Tb3CuSiSe7 (P63), Cu on Tb's site; DD-RSH-CAM (remark: further charges may be stable; 4f levels left out); transition level above valence band (-1/-2): 1.47 eV; transition level below conduction band (-1/-2): 1.08 eV